Compound	Space group	Method	Remark	Magnetic moment [μB per formula unit]
Ag2KBS3	P2/c	r2SCAN+rVV10	-	0.00
CuTa2S4	Pmn21	optB86b-vdW	-	0.00
Ru4WV5	P4/mmm	DFT (r2SCAN)	-	2.38
FeNi3	C2/m	DFT (r2SCAN)	-	5.21
BiCrBr6	C2	AM05+U+SOC	-	3.00
W2TiCoS6	P3m1	r2SCAN+rVV10	-	0.00
Ni2PdMn	C2/m	WC	another spin order may be lower	4.92
Ruddlesden–Popper Ru2Sr3O7	I4/mmm	r2SCAN+D3(BJ)	-	4.06
Cd11Na2	Pm-3	DFT (r2SCAN)	-	0.00
AuNiPd2	R-3m	HISS	doubtful: the cells may be in different spin or electronic states, so their differences needn't come from the stated change	1.82
tetragonal scheelite VBiO4	I4_1/a	hybrid DFT (HSE06)	-	0.00
RuCsRb2F6	Fm-3m	DFT (r2SCAN)	another spin order may be lower	1.0
NaSCN	Pnma	r2SCAN+rVV10	-	0.00
ZnCu2MgO4	Pmm2	TASK	another spin order may be lower	1.30
NbLiO3	P2_12_12	hybrid DFT (HSE06)	-	0.00
CrNiBiO5	P-1	r2SCAN+U	-	1.00